Calculated properties

[LDA] VSnS2Se2 (space group #6), under biaxial strain of +4.5% in the (100) plane, other dimensions fixed: total magnetic moment per atom = 0.07 μB per atom
[r²SCAN] Ca-Mg-Pt-Ga compound CaMgPtGa (space group #38): real part of the dielectric function at 633 nm = -6.1, imaginary part of the dielectric function at 633 nm = 12